Simulation summary

formula	space group	case	method	remark	result
Mg4CdSe5	P3m1	-	r2SCAN and r2SCAN+rVV10	signs depend on the cell's orientation	electrons' part of the Pockels coefficient (r22) 0.52 pm/V; electrons' part of the Pockels coefficient (r13) -0.52 pm/V; electrons' part of the Pockels coefficient (r51) -0.51 pm/V; electrons' part of the Pockels coefficient (r33) 0.74 pm/V
BaSr3Bi2O	I4mm	-	r2SCAN+rVV10 shifted to the HSE06 gap	-	calculated onset above band gap 0.03 eV; onset of direct absorption at 10 per μm 2.16 eV; direct absorption at 589 nm 8.9 per μm; efficiency of an ideal solar cell 0.5 μm thick by direct absorption 31.8 %
Ba3Sc2Bi4	C2/m	-	r2SCAN shifted to the HSE06 gap + spin-orbit coupling	-	calculated onset above band gap 0.36 eV; onset of direct absorption at 10 per μm 1.13 eV; direct absorption at 589 nm 26 per μm; efficiency of an ideal solar cell 0.5 μm thick by direct absorption 9.5 %
Ta4Rh5In	P4/mmm	(110) surface, 6.1 Å film	PBEsol	-	surface energy 2.51 J/m2